Simulation summary

When ScAg2Au [I-4m2] is calculated with r2SCAN meta-GGA, the Sc 3d partial density of states at the Fermi level per eV per Sc atom is 0.91, the Ag 4d partial density of states at the Fermi level per eV per Ag atom is 0.046 and the Au 5d partial density of states at the Fermi level per eV per Au atom is 0.062.